Q: What does r2SCAN meta-GGA give for Ba3Nb32VO56 (space group Pm) (remark: the magnetic order is undecided)?
A: The net magnetic moment is 3.00 μB/formula unit.

Task: estimate the r2SCAN meta-GGA result for ScTbS3 (space group Pnma) (remark: 4f moments left out).
Answer: magnetic moment per formula unit 0.00 μB

Task: estimate the BEEF-vdW result for IrCaGe2 (space group Cmcm).
Answer: net magnetic moment 0.00 μB per formula unit

Q: What does r2SCAN meta-GGA give for Al5IrOs3Si (space group P4mm) (remark: the magnetic order is undecided)?
A: The total spin moment per formula unit is 0.1 μB.

Q: What does r2SCAN+U+rVV10 give for Al2MnI2Br6 (space group C2/m)?
A: The total spin moment is 0.00 μB/formula unit.

Q: What does r2SCAN+rVV10 give for KBi(IO3)4 (space group Pnc2)?
A: The total spin moment is 0.00 μB/formula unit.

Q: What does HSE06 hybrid DFT give for Ni5Mg8O16 (space group Pmmm)?
A: The magnetic moment per formula unit is 0.00 μB.

Task: estimate the AM05 result for CoTa5 (space group Cmmm) (remark: other calculations of this phase find no net moment).
Answer: net moment per formula unit 0.57 μB

Q: What does r2SCAN meta-GGA give for CuZr2Sb3 (space group P21/m)?
A: The net moment per formula unit is 0.00 μB.

Task: estimate the r2SCAN meta-GGA result for Ti5CN7 (space group Pmmm) (remark: the magnetic order is undecided).
Answer: net magnetic moment per f.u. 0.28 μB

Q: What does r2SCAN meta-GGA give for Al2Co15Y2 (space group R-3m)?
A: The total magnetic moment is 23.42 μB per formula unit.

Q: What does HSE06+D3 give for Bi8Se3S9 (space group P-1)?
A: The total magnetic moment is 0.00 μB/formula unit.

Task: estimate the DFT-LDA result for Pr2O2S (space group P-3m1) (remark: other calculations of this phase find no net moment).
Answer: total magnetic moment 4.0 μB/formula unit

Task: estimate the r2SCAN+rVV10 result for AlRbH2F2 (space group P4/mmm).
Answer: net magnetic moment per f.u. 0.00 μB

Q: What does r2SCAN meta-GGA give for Fe3CuLiSe4 (space group P-43m) (remark: the magnetic order is undecided)?
A: The total magnetic moment is 4.00 μB per formula unit.

Q: What does GGA-PBEsol give for EuZn2P2 (space group P-3m1)?
A: The magnetic moment is 6.99 μB per formula unit.